DFT results

crystal  symmetry  functional  δIS(⁵⁷Fe) [mm/s]
Cs4FeWO8  #11  r2SCAN, calibrated  -1.01